Simulation summary

YSn4 (I4/m), H_i / r2SCAN meta-GGA / binding energy of one added H atom: -0.33 eV / volume that one added H atom takes up: 5.8 Å³ / change of the cell's net moment with one H atom added: 0.00 μB
V4SiC2 (Cmcm), H_i / r2SCAN meta-GGA / binding energy of one added H atom: -0.06 eV / volume that one added H atom takes up: 2.0 Å³ / change of the cell's net moment with one H atom added: 0.00 μB
CoNi2 (Immm), H_i / r2SCAN meta-GGA / binding energy of one added H atom: -0.25 eV / volume that one added H atom takes up: 2.0 Å³
ScZrPd (P4/nmm), H_i / r2SCAN meta-GGA / binding energy of one added H atom: 1.07 eV / volume that one added H atom takes up: 2.2 Å³ / change of the cell's net moment with one H atom added: -0.74 μB
Nb2MoCr (Immm), H_i / r2SCAN meta-GGA / binding energy of one added H atom: 0.37 eV / volume that one added H atom takes up: 1.1 Å³ / change of the cell's net moment with one H atom added: 0.06 μB
Sm3Sc2Pt3 (P6_3/mcm), H_i / r2SCAN meta-GGA (remark: 4f moments left out) / binding energy of one added H atom: 1.05 eV / volume that one added H atom takes up: -1.3 Å³ / change of the cell's net moment with one H atom added: 0.00 μB
TaIrGe (P-62m), H_i / r2SCAN meta-GGA (remark: in a cell of 18 atoms) / binding energy of one added H atom: -0.53 eV / volume that one added H atom takes up: 2.6 Å³
CoB (Pnma), interstitial H / r2SCAN meta-GGA / binding energy of one added H atom: -1.25 eV / volume that one added H atom takes up: 2.5 Å³ / change of the cell's net moment with one H atom added: 0.00 μB